Computed values

Task: estimate the HSE06 result for Hf3Ni4Sb2As2 [I-42m].
Answer: theoretical least direct gap 1.31 eV, theoretical band gap with spin-orbit coupling 0.64 eV and theoretical least direct gap with spin-orbit coupling 1.24 eV

Q: What does r2SCAN give for ZnIr2Fe2Ti2Si [P-4m2, tetragonal]?
A: The theoretical least direct gap is 0.32 eV.

Task: estimate the HSE06 result for K2Cu2OsO6 [R-3m].
Answer: theoretical least direct gap 0.60 eV, theoretical band gap with spin-orbit coupling 0.36 eV and theoretical least direct gap with spin-orbit coupling 0.41 eV

Q: What does HSE06 give for WIrCsO6 [Imma, orthorhombic]?
A: The theoretical least direct gap is 1.32 eV.

Task: estimate the HSE06 result for C15H26O3S [P1, triclinic].
Answer: theoretical least direct gap 5.93 eV and theoretical band gap with spin-orbit coupling 5.86 eV

Q: What does HSE06 give for RuCrP [Pnma, orthorhombic]?
A: The theoretical least direct gap is 0.50 eV.

Q: What does HSE06 give for yttrium disulfide [P2_1/c, monoclinic]?
A: The theoretical least direct gap is 1.99 eV and the theoretical band gap with spin-orbit coupling is 1.12 eV.

Task: estimate the HSE06 result for Mg3LaP3 [P6_3/mmc, hexagonal].
Answer: theoretical least direct gap 1.93 eV and theoretical band gap with spin-orbit coupling 1.42 eV

Task: estimate the HSE06 result for GaZnAsS [R3m, rhombohedral].
Answer: theoretical least direct gap 1.84 eV, density 4.66 g/cm³ and energy above competing phases 39 meV/atom

Q: What does HSE06 give for Li6OCl4 [R-3c]?
A: The theoretical least direct gap is 5.78 eV and the theoretical band gap with spin-orbit coupling is 5.76 eV.

Q: What does HSE06 give for C18S2F10 [P-1, triclinic]?
A: The theoretical least direct gap is 2.89 eV and the theoretical band gap with spin-orbit coupling is 2.88 eV.

Q: What does r2SCAN give for FeNd2BaS5 [I4/mcm, tetragonal] (remark: 4f levels left out)?
A: The theoretical least direct gap is 0.22 eV.

Q: What does HSE06 give for PtGeS [P213]?
A: The theoretical least direct gap is 1.92 eV, the theoretical band gap with spin-orbit coupling is 1.52 eV and the theoretical least direct gap with spin-orbit coupling is 1.88 eV.

Q: What does r2SCAN0 give for Rb2Ge4O9 [P6_3/m, hexagonal]?
A: The theoretical least direct gap is 6.30 eV, the density is 4.79 g/cm³ and the energy above competing phases is 9 meV/atom.

Q: What does HSE06 give for Ga12CdCs4Sb6P4 [Cm, monoclinic]?
A: The theoretical least direct gap is 0.87 eV.

Task: estimate the HSE06 result for AmFeO3 [Pnma, orthorhombic].
Answer: theoretical least direct gap 2.85 eV

Q: What does r2SCAN give for CoAlCr4S8 [F-43m]?
A: The theoretical least direct gap is 0.81 eV.

Task: estimate the HSE06 result for KNaHfBr6 [P-31c].
Answer: theoretical least direct gap 4.67 eV, theoretical band gap with spin-orbit coupling 4.49 eV and theoretical least direct gap with spin-orbit coupling 4.49 eV

Task: estimate the r2SCAN result for BeMgSi2C3 [P6_3/mmc, hexagonal].
Answer: theoretical least direct gap 3.27 eV

Q: What does r2SCAN give for TlEr2Cu3S5 [Cmcm] (remark: 4f levels left out)?
A: The theoretical least direct gap is 1.85 eV, the theoretical band gap with spin-orbit coupling is 1.55 eV and the theoretical least direct gap with spin-orbit coupling is 1.83 eV.

Q: What does HLE17 give for orthorhombic silicon diselenide (lattice parameters and atomic positions from r2SCAN+rVV10)?
A: The theoretical least direct gap is 2.33 eV.

Q: What does HSE06 give for C12H21NO2 [P-1, triclinic]?
A: The theoretical least direct gap is 4.27 eV and the theoretical band gap with spin-orbit coupling is 4.25 eV.

Q: What does HSE06 give for HfFr2Te3O12 [R-3m, rhombohedral]?
A: The theoretical least direct gap is 3.81 eV, the theoretical band gap with spin-orbit coupling is 3.32 eV and the theoretical least direct gap with spin-orbit coupling is 3.73 eV.

Q: What does HSE06 give for Rb2GeTe3O12 [R-3m, rhombohedral]?
A: The theoretical least direct gap is 2.84 eV, the theoretical band gap with spin-orbit coupling is 2.59 eV and the theoretical least direct gap with spin-orbit coupling is 2.85 eV.

Task: estimate the HSE06 result for CsU2P3O12 [P2_1/c, monoclinic].
Answer: theoretical least direct gap 3.18 eV

Task: estimate the HSE06 result for MgAgCsBr4 [P2_1/m, monoclinic].
Answer: theoretical least direct gap 4.00 eV and theoretical band gap with spin-orbit coupling 3.96 eV

Task: estimate the HSE06 result for In2AgAsSe2 [I-4m2, tetragonal].
Answer: theoretical least direct gap 0.54 eV and theoretical band gap with spin-orbit coupling 0.45 eV

Task: estimate the HSE06 result for SnBeAg2Te4 [I-42m, tetragonal].
Answer: theoretical least direct gap 0.31 eV

Task: estimate the HSE06 result for Co3B7O13Cl [R3c].
Answer: theoretical least direct gap 4.94 eV

Task: estimate the HSE06 result for GaIrVLi [F-43m, cubic].
Answer: theoretical least direct gap 1.19 eV, theoretical band gap with spin-orbit coupling 0.79 eV and theoretical least direct gap with spin-orbit coupling 1.00 eV

Q: What does HSE06 give for C24H16Cd2N14O6 [P-1, triclinic]?
A: The theoretical least direct gap is 2.98 eV and the theoretical band gap with spin-orbit coupling is 2.95 eV.

Q: What does HSE06 give for C16H6AuCuF10N2 [P1, triclinic]?
A: The theoretical least direct gap is 3.73 eV, the theoretical band gap with spin-orbit coupling is 3.62 eV and the theoretical least direct gap with spin-orbit coupling is 3.62 eV.